Computed values

Al3In3Ga2P6As2 [P1] / GGA-PBEsol / cell volume 363.3 Å³ / number of formula units Z 1